Simulation summary

KNaV2O6 (space group C2/c, No. 15), for T = 300 K
functional: DFT (r2SCAN)
lattice thermal conductivity (a): 1.6 W/(m K)
lattice thermal conductivity (b): 1.3 W/(m K)
lattice thermal conductivity (c): 2.7 W/(m K)

La4SnGe3 (space group Cm, No. 8), -3% (010) biaxial strain, out-of-plane dimension fixed
functional: HSE12s
calculated band gap: 0.00 eV

PbPuV2O8 (space group C2/m)
functional: DFT (r2SCAN)
electron density of states mass: 16 m_e
effective density of conduction states at 300 K: 1.7e+21 per cm³
distance to the next conduction band of its spin: 0.30 eV
distance to the conduction bottom of the other spin: 0.94 eV
hole mass: 4.1 m_e
hole density of states mass: 7.6 m_e

HfMoAl (100) surface (space group Amm2, No. 38)
functional: DFT (r2SCAN)
remark: on the MoAl2 side of (100), C next to Al and Mo, H to Hf and Mo
energy of CH4's fragments side by side in r2SCAN: -0.11 eV

Cu2ZnSnSeS3 (space group P1, No. 1)
functional: Boltzmann equation in the hybrid HSE06
share of the lattice thermal conductivity that is tunnelling between modes at 300 K by the Boltzmann equation in HSE06: 1.63 %
ratio of the best direction's lattice thermal conductivity to the worst's at 300 K by the Boltzmann equation in HSE06: 1.16
lattice thermal conductivity in its worst direction at 300 K by the Boltzmann equation in HSE06: 6.58 W/(m K)
mean width of the phonons, as a share of their frequency, at 300 K by the Boltzmann equation in HSE06: 2.85 %
mean lattice thermal conductivity in HSE06 at 300 K: 7.1 W/(m K)

Ti5NbSn2 (space group P-4m2, No. 115)
functional: DFT (r2SCAN)
calculated band gap with spin-orbit coupling: 0.00 eV

HfNi2Cu (space group I4/mmm, No. 139)
functional: LAK
volume: 13.6 Å³/atom

amorphous Ti45Zn31Ba15Ta9 oxide
functional: r2SCAN+rVV10
remark: a learned potential made the glass
harmonic heat capacity (500 K): 0.552 J/(g K)
harmonic heat capacity (600 K): 0.570 J/(g K)